r²SCAN predicts that PdAg<sub>3</sub>Zn<sub>4</sub> (space group P4/mmm, No. 123) has a unit cell volume of 121.0 Å³ and a number of atoms in the cell of 8.
r²SCAN gives KNbWO6 (space group P41) a volume of the unit cell (Z = 4) of 566.6 Å³ and a volume per atom of 15.74 Å³.
rVV10 predicts that C31H16Br2N9 (space group P-1) has a unit cell volume (116 atoms) of 1377 Å³.
MACE-MPA-0 (machine-learned potential) predicts that Cs<sub>2</sub>AgAuTe<sub>2</sub> (space group Amm2, No. 38) has a conventional cell volume (Z = 2) of 462.7 Å³.
r²SCAN+D3(BJ) predicts that C<sub>6</sub>H<sub>7</sub>NSe<sub>3</sub> (space group P2<sub>1</sub>/m, No. 11) has a volume of the conventional unit cell (34 atoms) of 439.3 Å³.
r²SCAN gives LaAuGa<sub>2</sub>Al<sub>4</sub> (space group P4/mmm, No. 123) a volume of the conventional unit cell (Z = 1) of 156.3 Å³.
GGA-PBE predicts that La2FeAlO6 (space group R-3) (remark: not the ground state) has a volume of the unit cell (hexagonal axes, 30 atoms) of 354.9 Å³.
r²SCAN+rVV10 predicts that C<sub>17</sub>H<sub>12</sub>N<sub>6</sub>O<sub>3</sub>S<sub>2</sub> (space group C2/c, No. 15) has a cell volume V of 1717 Å³ and a number of atoms in the cell of 160.
PET-OMAD-S (machine-learned potential) predicts that CdHg<sub>4</sub>SeS<sub>4</sub> (space group P1, No. 1) has a unit cell volume (10 atoms) of 258.5 Å³.
PET-MAD-S 1.6 (machine-learned potential) predicts that LaHfP<sub>2</sub> (space group R-3m, No. 166) has a unit-cell volume (hexagonal axes, 12 atoms) of 263.9 Å³ and a volume per atom of 21.99 Å³.
r²SCAN predicts that manganese disilicide (MnSi<sub>2</sub>) (space group P4/mmm, No. 123) has a unit cell volume of 38.99 Å³ and a number of formula units Z of 1.
rev-vdW-DF2 gives Ti5TaSb2 (space group P-4m2) a unit cell volume (8 atoms) of 142.8 Å³.